DFT results

Task: estimate the r2SCAN+rVV10 shifted to the HSE06 gap result for Hg3PaSe2Br6 (space group C2/m).
Answer: refractive index at long wavelengths 2.71, electronic permittivity 7.35, refractive index at 589 nm 2.79, birefringence at long wavelengths 0.799, birefringence at 589 nm 1.394 and onset of direct absorption at 1 per μm 0.83 eV

Task: estimate the SevenNet-0 (machine-learned potential) result for BaCdPF (space group P4/nmm, #129).
Answer: lowest optical phonon at the zone centre (negative if imaginary) 45.92 cm⁻¹

Task: estimate the r2SCAN meta-GGA result for Mg2PdSn2 (space group C2/m, #12).
Answer: plasma frequency 4.05 eV, rms Fermi velocity 7.21 ×10⁵ m/s, resistivity times mean free path 23.5 ×10⁻¹⁶ Ω m², lowest plasma frequency 3.36 eV, highest plasma frequency 4.88 eV and resistivity times mean free path along best axis 17.6 ×10⁻¹⁶ Ω m²

Task: estimate the r2SCAN meta-GGA result for DyRh2B2C (space group I4/mmm, #139).
Answer: permittivity at 633 nm (ε1) 2.9 and permittivity at 633 nm (ε2) 18

Task: estimate the r2SCAN+rVV10 result for K2CdSiTe4 (space group Fmm2, #42).
Answer: volume 32.2 Å³ per atom

Task: estimate the r2SCAN meta-GGA result for TaRh2Al (space group P4/mmm, #123) (on the lattice of WRh2Al) (remark: without LO-TO splitting).
Answer: top optical phonon 359 cm⁻¹

Q: What does r2SCAN meta-GGA give for YHf2Ir2 (space group I4/mmm, #139)?
A: The nearest neighbours (Ir–Ir) is 2.53 Å, the nearest neighbours (Hf–Ir) is 2.67 Å and the nearest neighbours (Y–Ir) is 3.39 Å.

Q: What does r2SCAN meta-GGA give for LaRe4GeSi (space group Amm2, #38)?
A: The states at the Fermi level per eV per atom of its element (La 5d) is 0.24, the states at the Fermi level per eV per atom of its element (La 4f) is 0.067, the states at the Fermi level per eV per atom of its element (Re 5d) is 0.61, the states at the Fermi level per eV per atom of its element (Ge 4s) is 0.014, the states at the Fermi level per eV per atom of its element (Ge 4p) is 0.16 and the states at the Fermi level per eV per atom of its element (Si 3p) is 0.13.

Task: estimate the r2SCAN+U result for CoFeAlO4 (space group P4122) (remark: without LO-TO splitting).
Answer: top optical phonon 718 cm⁻¹

Q: What does r2SCAN meta-GGA give for Ba2Co2OSe2F2 (space group I4/mmm, #139)?
A: The energy of formation is -2.19 eV per atom.

Q: What does r2SCAN+rVV10 give for SrSnS3 (space group R-3, #148)?
A: The calculated least direct gap slope with log volume is -0.66 eV and the hydrostatic bulk modulus is 57.7 GPa.

Task: estimate the DFT-LDA result for a (10-10) slab of Ca2YGa6 (about 13 Å thick ({11-20} on the underlying hexagonal axes), with Sr for the outermost Ca).
Answer: work function 3.82 eV

Task: estimate the r2SCAN+rVV10 result for Sn2GeTe3 (space group Immm, #71).
Answer: electrons per atom (filled shells, Te 5s) 1.8, band centre from the Fermi level (filled shells, Te 5s) -11.81 eV, electrons per atom (filled shells, Te 5p) 4.2 and band centre from the Fermi level (filled shells, Te 5p) -3.36 eV

Q: What does r2SCAN meta-GGA give for Gd3TaO7 (space group P-1, #2)?
A: The elastic constant (C45) is 7.0 GPa, the elastic constant (C46) is -1.9 GPa and the elastic constant (C56) is 5.2 GPa.

Task: estimate the r2SCAN meta-GGA result for CoPd12Pt3 (space group P4/mmm).
Answer: resistivity times mean free path along worst axis 8.48 ×10⁻¹⁶ Ω m² and spin polarisation of current 5 %

Q: What does r2SCAN+U give for Mg6ZnFeO8 (space group Cmmm, #65)?
A: The elastic constant (C11) is 344 GPa, the elastic constant (C12) is 65.9 GPa, the elastic constant (C13) is 105 GPa, the elastic constant (C22) is 347 GPa, the elastic constant (C23) is 107 GPa and the elastic constant (C33) is 297 GPa.

Task: estimate the r2SCAN meta-GGA result for Gd2TcGa6 (space group Fm-3m).
Answer: net moment 0.16 μB per atom

Task: estimate the r2SCAN meta-GGA result for TiFe5Co6 (space group Cmmm, #65).
Answer: mean Bader charge (Ti) 1.37 e, mean Bader charge (Fe) 0.23 e and mean Bader charge (Co) -0.42 e

Task: estimate the r2SCAN+U result for Na2ScCrF8 (space group Cmmm, #65).
Answer: magnetisation 0.22 T

Task: estimate the r2SCAN+rVV10 result for Cu2Ga2Te3Se (space group C2, #5).
Answer: band centre from the valence band top (filled shells, Te 5s) -11.87 eV, electrons per atom (filled shells, Te 5p) 4.4, band centre from the valence band top (filled shells, Te 5p) -3.40 eV, electrons per atom (filled shells, Se 4p) 4.6 and band centre from the valence band top (filled shells, Se 4p) -4.05 eV

Q: What does r2SCAN meta-GGA give for a (110) slab of MgB7 (magnesium heptaboride) (space group Imma, #74) (terminated by a half-occupied layer of B over Mg, from the bulk band edges)?
A: The surface ionization energy is 4.46 eV.

Q: What does HSE06 hybrid DFT give for LaNiZnSi (space group R3m)?
A: The density of states within about 0.2 eV of the Fermi level is 0.467 states/eV per atom and the mean Fermi velocity is 4.962 10⁵ m/s.

Q: What does RPA@r2SCAN give for Ti3Ru (space group Pm-3n)?
A: The energy of formation is -0.21 eV per atom.

Q: What does r2SCAN+rVV10 give for PdGe2Te4 (space group R-3m)?
A: The unscreened plasma energy of free electrons is 2.31 eV, the least unscreened plasma energy over polarisations is 1.82 eV, the lowest plasmon is 17.31 eV, the plasmonic quality −ε1/ε2 at 633 nm is 0.13, the sunlight absorbed by an opaque piece is 42 % and the daylight through a 10 nm film is 25 %.